r²SCAN gives La3Au5Si2 [P3m1, #156] a density of 10.42 g/cc, an energy above the lowest-energy combination of other phases of 64 meV per atom, an E_coh per atom of 4.63 eV/atom and a D(E_F) of 0.41 per eV per atom.